| formula | space group | case | functional | hole mobility along the highest-mobility axis (full matrix elements) [cm²/(V s)] | in-plane hole mobility (ab plane of a tetragonal, trigonal or hexagonal crystal) [cm²/(V s)] | μ_p ∥ c (uniaxial crystal) [cm²/(V s)] | product of the hole mobility and the 3/2 power of the relative DOS effective mass [cm²/(V s)] | hole transport lifetime τ_tr [fs] | thermopower magnitude at a hole density of 10¹⁸ cm⁻³ from the same model [μV K⁻¹] |
|---|---|---|---|---|---|---|---|---|---|
| trigonal AgS₂Y | P3m1 | carriers: holes | PBEsol, with HSE06's band energies | 22 | 8 | 22 | 110 | 8 | 610 |